formula & space group & system & functional & result \\
\hline
monoclinic Y6PtAs2S3 & C2/m & - & DFT (r2SCAN) & hull distance 41 meV per atom; E_coh 5.70 eV atom⁻¹; density of states at the Fermi level 0.50 per eV per atom; band-structure Sommerfeld coefficient γ_band 14.2 mJ/(mol K²); mass per unit volume 5.86 g/cm3; SOC-corrected formation energy -1.944 eV atom⁻¹ \\
rhombohedral Mo5Al2C3 & R-3m & fixed Cr5Al2C3 cell & PBEsol+DMFT & Sommerfeld coefficient 13.59 mJ/(mol K²) \\
cubic CaAgZn4 & F-43m & - & DFT (r2SCAN) & hull distance 69 meV per atom; E_coh 1.99 eV atom⁻¹; density of states at the Fermi level 0.43 per eV per atom; band-structure Sommerfeld coefficient γ_band 6.06 mJ/(mol K²); mass per unit volume 6.67 g/cm3 \\
rhombohedral MgScAlO4 & R3m & - & a learned potential, quasi-harmonic to first order, at constant pressure, without any electrons' part, on a structure that the potential relaxed and DFT didn't & Cp at room temperature (MLIP) 122.5 J/(mol K) \\
tetragonal K2PdH4 & I4/mmm & - & DFT (r2SCAN) & Cv (T = 50 K) 41.3 J/(mol K); Cv (T = 100 K) 65.1 J/(mol K); Cv (T = 200 K) 87.5 J/(mol K); Cv (T = 298 K) 104.3 J/(mol K); Cv (T = 600 K) 137.2 J/(mol K); Cv (T = 1000 K) 156.8 J/(mol K) \\
monoclinic lanthanum niobate (LaNbO4) & P21/c & - & r²SCAN, quasi-harmonic to first order, at constant pressure, with the electrons' part, if any & r2SCAN-calculated heat capacity Cp at room temperature 118.8 J/(mol K) \\
cubic ZrAgAuZn & F-43m & - & DFT (r2SCAN) & hull distance 82 meV per atom; E_coh 3.68 eV atom⁻¹; density of states at the Fermi level 0.34 per eV per atom; band-structure Sommerfeld coefficient γ_band 3.20 mJ/(mol K²); mass per unit volume 10.86 g/cm3; SOC-corrected formation energy -0.338 eV atom⁻¹ \\
tetragonal Ti8NiZn3 & P4/mmm & - & DFT (r2SCAN) & hull distance 1 meV per atom; E_coh 4.09 eV atom⁻¹; density of states at the Fermi level 0.84 per eV per atom; band-structure Sommerfeld coefficient γ_band 23.9 mJ/(mol K²); mass per unit volume 5.63 g/cm3 \\